First-principles data

At the HSE06 with spin–orbit coupling level, electron carriers in GaNbF$_6$ (space group R$\bar{3}$, No. 148) (remark: The electrons are so heavy that they may hop rather than move in bands, which the calculation assumes) shows a maximum PF/τ at room temperature of 12 ×10¹⁰ W/(m K² s), a maximum PF/τ at 600 K of 11 ×10¹⁰ W/(m K² s) and a maximum PF/τ at 900 K of 8.4 ×10¹⁰ W/(m K² s).
According to HSE06 with spin–orbit coupling, p-type conduction in yttrium oxyfluoride (YOF) (space group Fddd, No. 70) has a maximum PF/τ at room temperature of 25 ×10¹⁰ W/(m K² s), a maximum PF/τ at 600 K of 41 ×10¹⁰ W/(m K² s) and a maximum PF/τ at 900 K of 42 ×10¹⁰ W/(m K² s).
At the r²SCAN with spin–orbit coupling level, p-type conduction in Ag$_2$In$_2$GeSe$_6$ (space group Cc, No. 9) (remark: The undoped crystal's own electrons and holes change the coefficient by 10 μV/K or more up to 10¹⁹ per cm³ at 900 K, and the second set's often at heavier doping and lower temperature too. Those values, of which some even have their sign reversed, hang on the gap, and on giving electrons and holes the same relaxation time. r2SCAN usually makes a gap too narrow. HSE06 gives these bands a gap of 1.34 eV) shows a maximum PF/τ at room temperature with a Seebeck coefficient of at least 100 μV/K in magnitude of 4.7 ×10¹⁰ W/(m K² s).
According to HSE06 with spin–orbit coupling, electron carriers in Ba$_2$TiS$_4$ (space group Pnma, No. 62) has a maximum PF/τ at 600 K of 8.2 ×10¹⁰ W/(m K² s).
At the r²SCAN with spin–orbit coupling level, electron carriers in ordered MgTe$_{0.75}$S$_{0.25}$ (space group Pmm2, No. 25) shows a maximum PF/τ at room temperature of 2.1 ×10¹⁰ W/(m K² s), a maximum PF/τ at 600 K of 7.9 ×10¹⁰ W/(m K² s) and a maximum PF/τ at 900 K of 17 ×10¹⁰ W/(m K² s).
At the HSE06 with spin–orbit coupling level, p-type conduction in Ba$_3$SeS$_2$ (space group P$\bar{3}$m1, No. 164) shows a maximum PF/τ at room temperature of 14 ×10¹⁰ W/(m K² s), a maximum PF/τ at 600 K of 32 ×10¹⁰ W/(m K² s) and a maximum PF/τ at 900 K of 43 ×10¹⁰ W/(m K² s).
According to HSE06 with spin–orbit coupling, p-type conduction in SrMgNiH$_4$ (space group P2$_1$3, No. 198) has a maximum PF/τ at room temperature of 27 ×10¹⁰ W/(m K² s), a maximum PF/τ at 600 K of 36 ×10¹⁰ W/(m K² s) and a maximum PF/τ at 900 K of 38 ×10¹⁰ W/(m K² s).
According to r²SCAN with spin–orbit coupling, electron carriers in rhombohedral silver bismuth selenide (space group R$\bar{3}$m, No. 166) (remark: The undoped crystal's own electrons and holes change the coefficient by 10 μV/K or more up to 10¹⁸ per cm³ at 300 K, up to 10¹⁹ at 600 K and up to 10²⁰ at 900 K, and the second set's often at heavier doping and lower temperature too. Those values, of which some even have their sign reversed, hang on the gap, and on giving electrons and holes the same relaxation time. r2SCAN usually makes a gap too narrow. HSE06 gives these bands a gap of 0.38 eV) has a maximum PF/τ at room temperature of 5.9 ×10¹⁰ W/(m K² s), a maximum PF/τ at 600 K of 27 ×10¹⁰ W/(m K² s) and a maximum PF/τ at 900 K of 60 ×10¹⁰ W/(m K² s).
According to r²SCAN with spin–orbit coupling, p-type conduction in BaCuAs (space group P$\bar{6}$m2, No. 187) (remark: The undoped crystal's own electrons and holes change the coefficient by 10 μV/K or more up to 10¹⁸ per cm³ at 300 K, up to 10¹⁹ at 600 K and up to 10²⁰ at 900 K, and the second set's often at heavier doping and lower temperature too. Those values hang on the gap, and on giving electrons and holes the same relaxation time. r2SCAN usually makes a gap too narrow. HSE06 gives these bands a gap of 0.55 eV) has a maximum PF/τ at 900 K with a Seebeck coefficient of at least 100 μV/K in magnitude of 31 ×10¹⁰ W/(m K² s).
According to HSE06 with spin–orbit coupling, electron carriers in lithium hexathiohypodiphosphate (Li$_4$P$_2$S$_6$) (space group P$\bar{3}$m1, No. 164) has a maximum PF/τ at room temperature of 13 ×10¹⁰ W/(m K² s), a maximum PF/τ at 600 K of 35 ×10¹⁰ W/(m K² s) and a maximum PF/τ at 900 K of 51 ×10¹⁰ W/(m K² s).
According to r²SCAN with spin–orbit coupling, p-type conduction in Na$_5$Hf$_2$F$_{13}$ (space group C2/m, No. 12) (remark: The holes are so heavy that they may hop rather than move in bands, which the calculation assumes) has a maximum PF/τ at room temperature of 16 ×10¹⁰ W/(m K² s), a maximum PF/τ at 600 K of 17 ×10¹⁰ W/(m K² s) and a maximum PF/τ at 900 K of 17 ×10¹⁰ W/(m K² s).
According to HSE06 with spin–orbit coupling, p-type conduction in CaAu$_2$GeSe$_4$ (space group I222, No. 23) has a maximum PF/τ at room temperature of 3.9 ×10¹⁰ W/(m K² s), a maximum PF/τ at 600 K of 9.7 ×10¹⁰ W/(m K² s) and a maximum PF/τ at 900 K of 16 ×10¹⁰ W/(m K² s).